Crystal  Space group  Case  Theory  Remark  Result
Ca3Ga3Si2SbO14  P321  -  DFT (PBEsol)  -  calculated minimum vertical band gap 3.723 eV
H₄MnO₂Cl₂  C2/m  [001] axis strained by +3%, remaining dimensions unchanged  DFT (PBEsol)  not the ground state; doubtful  m_e* 2.44 m₀
Ta₄N₅(100) deposited on bismuth diselenide (101̄)  -  -  r2SCAN+rVV10  this method failed a lab check: work of separation  work of separation (WoS) 2.12 J/m^2
LTON  P1  -  DFT (r2SCAN)  -  energy offset between the first and second valence bands 0.61 eV
ZnGa2SiAs4  I-42m  Cr on Zn's site  r2SCAN with HSE06 band edges  -  number of unpaired electrons (q = +1) 3; number of unpaired electrons (q = 0) 4; number of unpaired electrons (q = -1) 5
TiAgIn₂  P4/mmm  -  DFT (r2SCAN)  -  Ti 3d partial density of states at the Fermi level per eV per Ti atom 1.13; Ag 4d partial density of states at the Fermi level per eV per Ag atom 0.032; In 5s partial density of states at the Fermi level per eV per In atom 0.014; In 5p partial density of states at the Fermi level per eV per In atom 0.19
BaCuPuTe₃  Cmcm  -  r2SCAN+rVV10  -  magnetic moment 0.00 μB per atom
MgZn₂In₂Se₆  P1  biaxially strained by -2% in the (100) plane  DFT (PBEsol)  -  lowest zone-centre optic mode frequency (negative when imaginary) 41.90 cm-1
NbCo₃B₂  P6/mmm  -  DFT (r2SCAN)  -  11 component of the elastic stiffness tensor in Voigt notation 513 GPa; 12 component of the elastic stiffness tensor in Voigt notation 131 GPa; 13 component of the elastic stiffness tensor in Voigt notation 220 GPa; 33 component of the elastic stiffness tensor in Voigt notation 468 GPa; 44 component of the elastic stiffness tensor in Voigt notation 201 GPa
Y₂PaRh₂  C2/c  -  r2SCAN with the coupling to phonons  -  r2SCAN Sommerfeld coefficient 21.00 mJ/(mol K²)
MnC₆O₆N₂H₆S₂F₆  P1̄  -  r2SCAN+U+rVV10  -  45 component of the elastic stiffness tensor in Voigt notation -0.6 GPa; 46 component of the elastic stiffness tensor in Voigt notation 1.2 GPa; 56 component of the elastic stiffness tensor in Voigt notation -1.0 GPa
RbPrS₂  R3̄m  +1.5% biaxial (0001) strain at constant perpendicular cell length  PET-OMat-S (machine-learned potential)  -  strain energy E_s 4.106 meV per atom; average in-plane stress (σ_xx + σ_yy)/2 (tensile > 0) 1.406 GPa
K2Co(HPO3)2·2H2O  C2/m  -  r2SCAN+U  -  K-site V_zz -2.50 ×10²¹ V/m²; EFG asymmetry parameter η at the K site 0.95; abs(C_Q) for K 3.65 MHz; highest NQR transition frequency for K 2.08 MHz; Co-site V_zz 9.07 ×10²¹ V/m²; EFG asymmetry parameter η at the Co site 0.86
BaSr₂MgSi₂O₈  P3̄m1  Eu_Sr defect  r2SCAN with HSE06 band edges  Its formation energy is below zero at every Fermi level, so either the crystal takes up this defect in bulk, or a competing phase that would limit it isn't listed  emission FWHM at room temperature for electron capture in charge state +1 0.65 eV
Zn₂Al₂Sn  I4/mmm  -  DFT (r2SCAN)  -  optical dielectric constant (real part, 633 nm) -38; imaginary part of the dielectric function at 633 nm 39
strontium magnesium molybdenum oxide  P2₁/c  -  DFT (r2SCAN)  -  one-dimensional rms displacement of Sr atoms at 0 K 0.042 Å; one-dimensional rms displacement of Mg atoms at 0 K 0.047 Å; one-dimensional rms displacement of Mo atoms at 0 K 0.031 Å; one-dimensional rms displacement of O atoms at 0 K 0.060 Å
ordered InSb₀.₁₂₅As₀.₈₇₅  F4̄3m  -  r2SCAN+rVV10  -  minimum In–As interatomic distance 2.63 Å; minimum In–Sb interatomic distance 2.75 Å
BaIrPb  P4/nmm  -  DFT (PBEsol)  -  density of electronic states g(E) within roughly 0.2 eV on either side of the Fermi level 0.728 states/eV per atom
MnPd₃Pt₁₂  P4/mmm  -  DFT (r2SCAN)  -  N(E_F) 1.36 per eV per atom
Na2SnBr4  Cmmm  -  MACE-MPA-0 (machine-learned potential)  -  average volume per atom 33.4 Å^3/atom
α-TeO2  P41212  -  DFT (r2SCAN)  -  percent change in lattice parameter a per 1% change in volume 0.35; % change in c per 1% change in cell volume 0.30
lithium borocarbide  P6₃/mmc  (0001) surface plane, atoms: as cut  band alignment in G0W0 (on r2SCAN's bands)  -  surface G₀W₀ ionisation potential (IP) 3.51 eV; E_vac − E_CBM (G_0W_0) 1.80 eV
Y₆PdAs₂Se₃  C2/m  -  DFT (r2SCAN)  -  colour parameter L* 55; CIELAB a* -3; b* coordinate in CIELAB colour space -5; chroma C* 6
MgGa₂Al₂  I4/mmm  -  DFT (r2SCAN)  -  mean Bader effective charge Q_B of Mg 1.50 e; mean Bader effective charge Q_B of Ga -2.04 e; mean Bader effective charge Q_B of Al 1.28 e